Simulation summary

* monoclinic silver antimony sulfide [C2/c], N atom occupying a S lattice site, 8f site at (0.14, 0.15, 0.7): r²SCAN with HSE06 band edges unpaired electrons (charge +2) 1
* barium phosphide [I-42d]: r²SCAN+rVV10 electron effective mass 0.81 electron masses
* PtCu3 [Pm-3m], +1% uniaxial strain along [110]: MEAM (force field) (remark: without LO-TO splitting) highest zone-center phonon 201 cm⁻¹
* alpha-manganese arsenide: DFT (r2SCAN) resistivity times mean free path along worst axis 14.2 ×10⁻¹⁶ Ω m², spin polarisation of current 52 %
* non-crystalline Sn0.67Al0.33O1.835: r²SCAN+rVV10 (remark: a learned potential made the glass) electronic dielectric constant 3.92, static dielectric constant 13.2
* Pd2Si(0001)/RbCl(100) interface: r²SCAN+rVV10 (remark: this method failed a lab check: work of separation) work of separation 0.43 J/m²
* MgIrZn4 [P6/mmm]: DFT (r2SCAN) interband ε2 (3 eV) 14, interband ε2 (5 eV) 8.1
* MnRuRhAl [F-43m]: DFT (r2SCAN) largest spin moment within a sphere 3.53 μB
* Ca3AuZn2 [P4/mmm]: DFT (r2SCAN) states at the Fermi level 0.64 per eV per atom
* CuAlTeS [Cc]: r²SCAN shifted to the HSE06 gap calculated onset above band gap 0.25 eV, onset of direct absorption at 10 per μm 3.30 eV, direct absorption at 589 nm 0.00 per μm, efficiency of an ideal solar cell 0.5 μm thick by direct absorption 9.0 %
* BaSrNCl [R3m], (11-20) surface, slab thickness = 7.9 Å: optB88-vdW surface ionization energy 2.67 eV
* BaAg6Bi2 [P4/mmm]: r²SCAN+rVV10 elastic constant (C11) 99.3 GPa, elastic constant (C12) 18.9 GPa, elastic constant (C13) 52.8 GPa, elastic constant (C33) 90.5 GPa, elastic constant (C44) 18.1 GPa, elastic constant (C66) 5.8 GPa
* barium bismuth oxyborate [C2/m]: SevenNet-l3i5 (machine-learned potential) bulk modulus 40 GPa
* Sc2Mg2Cu [I4/mmm]: DFT (r2SCAN) shear modulus 34.1 GPa, Young's modulus 85.6 GPa, Poisson ratio 0.25, density 3.24 g/cm³, hydrostatic bulk modulus 56.6 GPa, universal anisotropy index 1.8
* LiScF4 [I41/a]: DFT (r2SCAN) density 3.42 g/cm³, energy above competing phases -9 meV/atom, cohesive energy 5.42 eV/atom
* calcium zirconate [Cmcm], for T = 300 K: DFT (r2SCAN) median free path (heat carriers) 13 nm, median speed (heat carriers) 3.9 km/s, median lifetime (heat carriers) 3.0 ps
* emplectite (BiCuS2): Meep, on r²SCAN with the gap of HSE06 wire-grid extinction ratio at 365 nm 28.7 dB, wire-grid transmittance at 365 nm 65 %
* Ba2Rh [P-3m1]: DFT (r2SCAN) volume 42.8 Å³ per atom
* SrLaFe2O6 [P21/m]: r²SCAN+U mean Bader charge (Sr) 1.63 e, mean Bader charge (La) 2.17 e, mean Bader charge (Fe) 1.94 e, mean Bader charge (O) -1.28 e
* Zn2CdMg4STe6 [Cm]: DFT (r2SCAN) hole mass (harmonic mean over directions) 0.413 m_e
* La2Pd4Ge3As [P-4m2]: DFT (r2SCAN) volume 19.6 Å³ per atom
* YCoAl2 [Cmcm]: DFT (r2SCAN) magnetic moment 0.00 μB per atom
* Sr2Mg5Zn5 [Pmmm]: DFT (r2SCAN) states at the Fermi level per eV per atom of its element (Sr 4d) 0.92, states at the Fermi level per eV per atom of its element (Zn 3d) 0.005
* Cs4Pa3Si4O17 [C2/m]: DFT (r2SCAN) magnetisation 0.023 T, spin polarisation at Fermi level 100 %